Calculated properties

## C₄H₅O₄NS [P1̄]
DFT-HSE06 results
computed direct band gap: 4.86 eV
computed E_g (with SOC): 4.80 eV

## BaCuOsO₆ [C2]
DFT-HSE06 results
computed direct band gap: 1.38 eV
computed E_g (with SOC): 1.27 eV

## Gd₃NbO₇ [Cmcm]
DFT-HSE06 results
computed direct band gap: 4.55 eV

## FeSO₃·3H₂O [P2₁/c]
r2SCAN+U+rVV10 results
computed direct band gap: 3.52 eV

## RuSi₁₋ₓGeₓ (x = 0.375) [P2₁3], chemically disordered alloy
DFT-HSE06 results
computed direct band gap: 0.78 eV
computed band gap bowing parameter: 0.17 eV

## Sm3MgAlS7 [P63]
DFT-HSE06 results
remark: 4f levels left out
computed direct band gap: 3.77 eV

## kesterite Ag₂ZnSiSe₄
DFT-r2SCAN results
computed direct band gap: 1.40 eV

## Cs₃SrMg₂Cl₉ [P3̄m1]
DFT-HSE06 results
computed direct band gap: 6.47 eV
computed E_g (with SOC): 6.35 eV

## PdAlCrO₆ [P4₂nm]
DFT-HSE06 results
computed direct band gap: 0.90 eV

## Fe₃(PO₄)₂(OH)₂ [P2₁/c]
DFT-HSE06 results
computed direct band gap: 1.83 eV

## Rb₂CoCrSe₄ [Fddd]
DFT-HSE06 results
computed direct band gap: 1.28 eV

## Nb₃Sb₂Te₅ [I4̄3m]
DFT-HSE06 results
computed direct band gap: 1.49 eV
computed E_g (with SOC): 1.16 eV
computed direct band gap with SOC: 1.39 eV